{"compound": "NbW2Ir3", "space_group": "P4/mmm", "method": "r²SCAN", "absorption of a small sphere in water (400 to 700 nm) [μm²/μm³]": 8.7, "absorption of a small sphere in water (700 to 1350 nm) [μm²/μm³]": 5.3}